Reported measurements

compound	unit cell volume (experimental) [Å³]
Tl2KMoF6 (cubic elpasolite, Fm-3m, Z = 4)	723